We ran r2SCAN+rVV10 on BiScTe₃ in C2/m, no. 12 and found that its V/N is 32.8 Å^3/atom.